Calculated properties

[DFT (PBEsol)] MnNi10 (C2/m): mean distance from the Ni site to its 12 nearest neighbours = 2.460 Å